Calculated properties

r2SCAN meta-GGA predicts that Y5Hf3N8 (R-3m) has a shear modulus of 154 GPa, a Young's modulus of 371 GPa, a Poisson's ratio of 0.21, a crystal density of 8.54 g/cm³, a K of 209 GPa and a universal anisotropy of 0.02. r2SCAN+rVV10 predicts that monoclinic TiTeSe (P2_1/m, No. 11) has a shear modulus of 19.6 GPa, a Young's modulus of 48.0 GPa, a Poisson's ratio of 0.22, a crystal density of 5.60 g/cm³, a K of 23.5 GPa and a universal anisotropy of 2.7. Experiment gives TiTeSe (CdI2 type, P-3m1) a density of 5.79 g/cm³ (X-ray diffraction). r2SCAN meta-GGA predicts that orthorhombic TiGeSi (Fdd2, No. 43) has a shear modulus of 106 GPa and a Young's modulus of 253 GPa. r2SCAN meta-GGA gives tetragonal ordered BaIn0.5Ga3.5 (P-4m2, No. 115) a shear modulus of 33.0 GPa, a Young's modulus of 81.8 GPa, a Poisson's ratio of 0.24, a crystal density of 6.26 g/cm³, a K of 51.9 GPa and a universal anisotropy of 0.20. r2SCAN meta-GGA predicts that orthorhombic AgTeO4 (Cccm, No. 66) has a shear modulus of 27.6 GPa, a Young's modulus of 74.6 GPa, a Poisson's ratio of 0.35, a crystal density of 5.70 g/cm³, a K of 73.4 GPa and a universal anisotropy of 3.9. r2SCAN meta-GGA predicts that rhombohedral strontium nitride chloride (Sr2NCl) (R-3m, No. 166) has a shear modulus of 33 GPa and a Young's modulus of 82 GPa. r2SCAN+rVV10 gives layered caesium antimony iodide a shear modulus of 7.4 GPa, a Young's modulus of 19.0 GPa, a Poisson's ratio of 0.28, a crystal density of 4.69 g/cm³, a K of 14.3 GPa and a universal anisotropy of 0.14. r2SCAN meta-GGA gives trigonal calcium digermanide (CaGe2) (P-3m1, No. 164) a shear modulus of 34 GPa and a Young's modulus of 85 GPa. r2SCAN meta-GGA predicts that hexagonal LaMgGa (P-62m, No. 189) has a shear modulus of 37 GPa and a Young's modulus of 90 GPa. r2SCAN meta-GGA gives monoclinic ordered Hg0.375Zn0.625Se (Pm, No. 6) a shear modulus of 22 GPa and a Young's modulus of 58 GPa. r2SCAN meta-GGA predicts that Ba2AuGa3 (Fmmm) has a shear modulus of 20.1 GPa, a Young's modulus of 52.3 GPa, a Poisson's ratio of 0.30, a crystal density of 6.57 g/cm³, a K of 43.8 GPa and a universal anisotropy of 0.05. r2SCAN+rVV10 predicts that tetragonal Sr4Bi2O (I4mm, No. 107) has a shear modulus of 26.7 GPa, a Young's modulus of 65.4 GPa, a Poisson's ratio of 0.22, a crystal density of 5.96 g/cm³, a K of 38.1 GPa and a universal anisotropy of 0.44.